Simulation summary

compound  space group  system  theory  remark  result
SrMoNiP2  I-4m2  neutral Sr vacancy, 25-atom cell, from the pure elements  r2SCAN+rVV10+SOC  doubtful: it includes the strain energy of another functional's geometry  formation enthalpy 3.13 eV
AcCoSbO₆  C2  -  r2SCAN+U  -  electron effective mass m* along a direction tilted 16° from the reciprocal axis a* 14 m_0; electron effective mass along a direction 16° from [001] 37 m_0; conduction-band effective mass along b 38 m_0
La2PS  Pmmn  -  r2SCAN+rVV10  -  CIELAB lightness L* 53; colour parameter a* -8; colour coordinate b* -9; C* value in CIELAB color space 12
PbSi₃Ge₄  R3m  -  PBEsol  -  elastic tensor component C33 117.0 GPa; elastic tensor component C44 29.24 GPa; ν_H 0.286; longitudinal acoustic velocity (polycrystalline average) 4.543 km/s; shear sound speed (polycrystalline) 2.487 km/s; Debye characteristic temperature from elastic data 288.3 K